Calculated properties

Al2Ga2Sb2O9 (Pbam, orthorhombic) by HSE06 → calculated band gap 4.0 eV
Rb2Na3ReO6 (C2/m), N on O's site, site 8j at 0.22 0.37 0.7 by r2SCAN with HSE06 band edges → transition level below conduction band (+3/+2) 3.47 eV, transition level above valence band (+2/+1) 1.61 eV, transition level below conduction band (+2/+1) 1.93 eV, transition level above valence band (+1/0) 1.93 eV, transition level below conduction band (+1/0) 1.61 eV
Mg (0001) (P6_3/mmc)/HfS2 (0001) (P-3m1) interface by r2SCAN+rVV10 (remark: this method failed a lab check: work of separation) → work of separation 0.584 J/m²
epsilon-Fe2N-type V2C by PBEsol+DMFT → largest lasting moment of a d shell in the paramagnet 0.134 μB, largest instantaneous moment of a d shell 1.789 μB, mass enhancement of the quasiparticles 1.231